Calculations on Sb vacancy in Tb3Cu3Sb4 (I-43d) with r2SCAN with HSE06 band edges yield an unpaired electron count at charge +1 of 0.00, an unpaired electron count at charge 0 of 1 and an unpaired electron count at charge -1 of 0.00.

With r2SCAN with HSE06 band edges, we obtain for a silicon-on-copper antisite in hexagonal Tb₃CuSiSe₇ (P6₃, hexagonal) (remark: further charges may be stable) an unpaired electron count at charge +2 of 1, an unpaired electron count at charge +1 of 0.00 and an unpaired electron count at charge -1 of 0.00.